Computed values

crystal	symmetry	theory	result
rhombohedral Cs₆ZnTl₆Ge₆ (cesium zinc thallium germanide)	R-3	DFT-r2SCAN	crystal density 5.55 g/cm3; decomposition energy (negative if stable) 32 meV per atom; E$_{coh}$ per atom 2.36 eV atom⁻¹
cubic ZnPtFeTi	No. 216	DFT-r2SCAN	maximum spin moment within an atomic sphere 2.59 Bohr magnetons
double perovskite InBa$_2$SbO$_6$	-	DFT-r2SCAN	Pugh's ductility index (B/G) 1.66; speed of sound (longitudinal) 6.17 km/s; shear sound velocity 3.57 km/s; Debye-averaged speed of sound 3.96 km/s; θ$_{Debye}$ 486 K; κ$_L$,min 1.3 W/m·K
LiCu2F5	Cmcm	DFT-r2SCAN	m$_e$*[100] 4.1 m_0; conduction-band effective mass along c 7.1 m_0